At the rVV10 level, C₁₀H₆S₂ in P-1, #2 shows a mh* (harmonic average over directions) of 2.612 m₀.
According to mBEEF, Tl2Al2Se3S in Pm has a mh* (harmonic average over directions) of 0.950 m₀ and a median optical transition energy of 5.634 eV.
At the DFT (r2SCAN) level, cubic perovskite KNiF₃ (+1.5% biaxial strain parallel to (001), zero out-of-plane strain) (remark: doubtful) shows a mh* (harmonic average over directions) of 8.772 m₀.
At the DFT-PBEsol level, ZnSnAsP in I2₁2₁2₁, #24 shows a mh* (harmonic average over directions) of 0.073 m₀.